Calculated properties

| Compound | Symmetry | System | Functional | Remark | Result |
|---|---|---|---|---|---|
| alpha-Al2O3 | - | defect pair of Hf on the Al site and F on the O site (HfAl–FO) | HSE06 | some electrons of F_O–Hf_Al(-4) may be the host's own; some electrons of Hf_Al(-2) may be the host's own | pairing energy for n-type limit, E_F = E_c (energy cost of separating the pair) 2.85 eV |
| zinc blende InP | - | defect pair of Cd on the In site and Cd on the In site (CdIn–CdIn) | HSE06 | the host may rearrange around Cd_In–Cd_In(0) | pairing energy for neutral pair from neutral constituents (energy cost of separating the pair) 0.05 eV |
| c-BAs | - | defect pair of C on the As site and As on the B site (CAs–AsB) | r2SCAN | As_B–C_As(0) can rearrange into a lower defect; As_B–C_As can rearrange into a lower defect | pairing energy for (As_B-C_As)^0 from As_B^+1 + C_As^-1 (energy cost of separating the pair) 1.57 eV |
| h-BN | P63/mmc | defect pair of a vacant N site and B on the N site (VN–BN) | PBE0 | B_N–v_N(-1) has rearranged away from the named sites | pairing energy for (B_N-Va_N)^-1 from B_N^-1 + Va_N^0 (energy cost of separating the pair) 1.81 eV |
| InGaZnO4 (indium gallium zinc oxide) | P2/m | zinc divacancy (VZn–VZn), modeled as an ordered alloy | HSE06 | v_Zn–v_Zn(0) can rearrange into a lower defect; v_Zn–v_Zn can rearrange into a lower defect | pairing energy for E_F = E_v + E_g/2 (energy cost of separating the pair) 0.64 eV |
| monoclinic HfO2 | P21/c | defect pair of Si on the Hf site and C on the O site (SiHf–CO) | PBE0 | - | pairing energy for (C_O-Si_Hf)^+4 from C_O^+4 + Si_Hf^0 (energy cost of separating the pair) 2.98 eV; pairing energy for (C_O-Si_Hf)^+3 from C_O^+3 + Si_Hf^0 (energy cost of separating the pair) 3.04 eV; pairing energy for (C_O-Si_Hf)^+2 from C_O^+2 + Si_Hf^0 (energy cost of separating the pair) 3.32 eV; pairing energy for (C_O-Si_Hf)^-2 from C_O^-2 + Si_Hf^0 (energy cost of separating the pair) 1.34 eV |
| zinc blende GaAs | F-43m | defect pair of the Li interstitial and Ga on the As site (Li_i–Ga_As) | HSE06 | - | pairing energy for (Ga_As-Li_i)^+1 from Ga_As^0 + Li_i^+1 (energy cost of separating the pair) 0.26 eV; pairing energy for (Ga_As-Li_i)^0 from Ga_As^-1 + Li_i^+1 (energy cost of separating the pair) 0.55 eV; pairing energy for (Ga_As-Li_i)^-1 from Ga_As^-2 + Li_i^+1 (energy cost of separating the pair) 0.88 eV |
| HfZrO4 | Pc | vacancy of O next to a vacancy of Zr, an ordered alloy | HSE06 | v_O–v_Zr(-6) may not be converged; v_Zr can rearrange into a lower defect | pairing energy for (Va_O-Va_Zr)^-6 from Va_O^-2 + Va_Zr^-4 (energy cost of separating the pair) -0.49 eV |
| α-quartz SiO2 | P3221 | defect pair of the Cu interstitial and Mg on the Si site (Cu_i–Mg_Si) | PBE0 | Mg_Si–Cu_i(0) can rearrange into a lower defect; Mg_Si–Cu_i can rearrange into a lower defect | pairing energy for (Mg_Si-Cu_i)^0 from Mg_Si^-1 + Cu_i^+1 (energy cost of separating the pair) 3.91 eV |
| tetragonal GeO2 | - | defect pair of Si on the Ge site and N on the O site (SiGe–NO) | r2SCAN | - | pairing energy for (N_O-Si_Ge)^0 from N_O^0 + Si_Ge^0 (energy cost of separating the pair) 0.06 eV; pairing energy for (N_O-Si_Ge)^-1 from N_O^-1 + Si_Ge^0 (energy cost of separating the pair) -0.13 eV |
| cubic In2O3 | - | defect pair of Zn on the In site and Al on the In site (ZnIn–AlIn) | HSE06 | - | pairing energy for (Al_In-Zn_In)^0 from Al_In^0 + Zn_In^0 (energy cost of separating the pair) 0.29 eV; pairing energy for (Al_In-Zn_In)^-1 from Al_In^0 + Zn_In^-1 (energy cost of separating the pair) 0.01 eV |
| 4H-SiC | P63mc | Al on Si's site next to Cl on C's site | HSE06 | - | pairing energy for (Al_Si-Cl_C)^+2 from Al_Si^-1 + Cl_C^+3 (energy cost of separating the pair) 1.98 eV; pairing energy for (Al_Si-Cl_C)^+1 from Al_Si^-1 + Cl_C^+2 (energy cost of separating the pair) 1.63 eV; pairing energy for (Al_Si-Cl_C)^0 from Al_Si^-1 + Cl_C^+1 (energy cost of separating the pair) 1.33 eV; pairing energy for (Al_Si-Cl_C)^-1 from Al_Si^-1 + Cl_C^0 (energy cost of separating the pair) 0.93 eV; pairing energy for (Al_Si-Cl_C)^-2 from Al_Si^-1 + Cl_C^-1 (energy cost of separating the pair) 0.63 eV |
| α-GaN | - | defect pair of P on the N site and Mg on the Ga site (PN–MgGa) | HSE06 | Mg_Ga–P_N can rearrange into a lower defect | pairing energy for E_F = E_v + E_g/2 (energy cost of separating the pair) -0.26 eV; pairing energy for n-type limit, E_F = E_c (energy cost of separating the pair) -0.26 eV; pairing energy for neutral pair from neutral constituents (energy cost of separating the pair) 0.68 eV |
| tetragonal rutile SnO2 | - | defect pair of Sb on the Sn site and F on the O site (SbSn–FO) | HSE06 | - | pairing energy for p-type limit, E_F = E_v (energy cost of separating the pair) -0.62 eV; pairing energy for E_F = E_v + E_g/2 (energy cost of separating the pair) -0.62 eV; pairing energy for n-type limit, E_F = E_c (energy cost of separating the pair) -0.62 eV; pairing energy for neutral pair from neutral constituents (energy cost of separating the pair) -0.62 eV |
| zinc blende CdTe | - | tellurium divacancy (VTe–VTe) | HSE06 | - | pairing energy for p-type limit, E_F = E_v (energy cost of separating the pair) -1.11 eV; pairing energy for E_F = E_v + E_g/2 (energy cost of separating the pair) -0.33 eV; pairing energy for n-type limit, E_F = E_c (energy cost of separating the pair) 0.48 eV; pairing energy for neutral pair from neutral constituents (energy cost of separating the pair) 0.48 eV |
| monoclinic Ga2O3 | - | defect pair of Ge on the Ga site and Fe on the Ga site (GeGa–FeGa) | HSE06 | - | pairing energy for (Fe_Ga-Ge_Ga)^+2 from Fe_Ga^+1 + Ge_Ga^+1 (energy cost of separating the pair) -0.26 eV; pairing energy for (Fe_Ga-Ge_Ga)^+1 from Fe_Ga^0 + Ge_Ga^+1 (energy cost of separating the pair) 0.02 eV; pairing energy for (Fe_Ga-Ge_Ga)^0 from Fe_Ga^-1 + Ge_Ga^+1 (energy cost of separating the pair) 0.49 eV |
| zircon-type HfSiO4 | - | defect pair of La on the Hf site and Al on the Si site (LaHf–AlSi) | PBE0 | Al_Si–La_Hf can rearrange into a lower defect | pairing energy for (Al_Si-La_Hf)^-1 from Al_Si^0 + La_Hf^-1 (energy cost of separating the pair) 0.07 eV |
| β-Si3N4 | - | defect pair of Mg on the Si site and Mg on the Si site (MgSi–MgSi) | HSE06 | - | pairing energy for E_F = E_v + E_g/2 (energy cost of separating the pair) -2.13 eV |
| C | Fd-3m | Ge on C's site next to P on C's site | HSE06 | - | pairing energy for (Ge_C-P_C)^+1 from Ge_C^0 + P_C^+1 (energy cost of separating the pair) -1.94 eV; pairing energy for (Ge_C-P_C)^0 from Ge_C^0 + P_C^0 (energy cost of separating the pair) -1.62 eV |
| hexagonal La2O3 | - | defect pair of Si on the La site and N on the O site (SiLa–NO) | r2SCAN | the host may rearrange around N_O(+2) | pairing energy for (N_O-Si_La)^+3 from N_O^+2 + Si_La^+1 (energy cost of separating the pair) 0.65 eV |
| cubic GaSb | - | defect pair of Ga on the Sb site and Be on the Ga site (GaSb–BeGa) | HSE06 | - | pairing energy for E_F = E_v + E_g/2 (energy cost of separating the pair) -0.30 eV; pairing energy for n-type limit, E_F = E_c (energy cost of separating the pair) -0.90 eV |
| monoclinic ZrO2 | P21/c | defect pair of Ca on the Zr site and C on the O site (CaZr–CO) | r2SCAN | C_O(+6) may not be converged | pairing energy for (C_O-Ca_Zr)^+4 from C_O^+6 + Ca_Zr^-2 (energy cost of separating the pair) 3.04 eV |
| sinoite (Si2N2O) | - | defect pair of the H interstitial and a vacant Si site (H_i–Va_Si) | r2SCAN | the host may rearrange around v_Si–H_i(+1); v_Si can rearrange into a lower defect | pairing energy for (Va_Si-H_i)^+1 from Va_Si^0 + H_i^+1 (energy cost of separating the pair) 2.09 eV |
| diamond cubic Si | Fd-3m | C on Si's site next to interstitial N | HSE06 | - | pairing energy for p-type limit, E_F = E_v (energy cost of separating the pair) 0.77 eV; pairing energy for E_F = E_v + E_g/2 (energy cost of separating the pair) 0.83 eV; pairing energy for n-type limit, E_F = E_c (energy cost of separating the pair) 0.72 eV; pairing energy for neutral pair from neutral constituents (energy cost of separating the pair) 0.83 eV |